With LAK, we obtain for PdMgTe in F-43m a conventional cell volume (Z = 4) of 268.9 Å³ and a volume per atom of 22.40 Å³.